First-principles data

Crystal  Symmetry  Theory  Remark  Result
niobium tungsten silicide NbWSi4  F222  PBEsol  -  conventional cell volume (Z = 4) 333.5 Å³; volume per atom 13.90 Å³
Sr4Pd3In intermetallic  Pmm2  r2SCAN  -  unit cell volume (Z = 1) 237.0 Å³
bismuth copper titanium oxide BiCuTiO4  P4mm  r²SCAN+rVV10  -  unit cell volume (7 atoms) 107.3 Å³
MnFe5  P2/m  HSE06  doubtful  unit-cell volume (Z = 1) 79.03 Å³
Ba3Ca3Bi2SbH3  R32  LDA  -  unit cell volume (hexagonal axes) 975.0 Å³; number of formula units Z 3; volume per atom 27.08 Å³
Mg8Rh2Pt3Sn3 intermetallic  Pm-3m  r2SCAN  -  cell volume V (Z = 1) 279.4 Å³; volume per atom 17.46 Å³
strontium samarium plutonium nitride Sr3Sm2PuN6  C2/m  r2SCAN  -  conventional cell volume (Z = 2) 400.1 Å³
NiAu3Al8 intermetallic  Pm-3m  r2SCAN  -  cell volume V 207.6 Å³; number of formula units Z 1